With BLYP, we obtain for Mo2RuNi (P4/mmm) a unit cell volume of 58.47 Å³ and a number of atoms in the cell of 4.

With r2SCAN meta-GGA, we obtain for tetragonal YMn2Ge2 (I4/mmm) a volume of the conventional unit cell of 181.4 Å³ and a number of formula units Z of 2.

With PBE+D3, we obtain for LaOBiS2 (P4/nmm) a volume of the unit cell of 230.2 Å³ and a number of atoms in the cell of 10.

Calculations on MoGaSb (I4mm) with SG4 yield a cell volume V (6 atoms) of 101.2 Å³ and a volume per atom of 16.87 Å³.

Calculations on Rb4Ge(P2S6)2 (C2/c) with r2SCAN+rVV10 yield a unit cell volume (Z = 4) of 2253 Å³ and a volume per atom of 26.82 Å³.

With r2SCAN-L, we obtain for CaSb2 (P21/m) a unit cell volume of 175.9 Å³, a number of formula units Z of 2 and a volume per atom of 29.32 Å³.

With r2SCAN meta-GGA, we obtain for wurtzite MgS a volume of the conventional unit cell (4 atoms) of 90.76 Å³.

Calculations on rhombohedral Zr2FeCo3 (R-3m) with r2SCAN meta-GGA yield a unit cell volume (hexagonal axes, 18 atoms) of 256.9 Å³.

Calculations on orthorhombic AgAsSe (Pnma) with r2SCAN+rVV10 yield a cell volume (Z = 4) of 301.1 Å³.

With SevenNet-0 (machine-learned potential), we obtain for monoclinic Y2HfO5 (C2/c) a unit-cell volume (Z = 4) of 462.4 Å³.

With r2SCAN meta-GGA, we obtain for rhombohedral LiAsF6 (R-3) a cell volume (hexagonal axes) of 319.7 Å³, a number of formula units Z of 3 and a volume per atom of 13.32 Å³.

With vdW-DF2, we obtain for tetragonal BaAu2Ga2 (I4/mmm) a volume of the unit cell of 271.4 Å³ and a number of atoms in the cell of 10.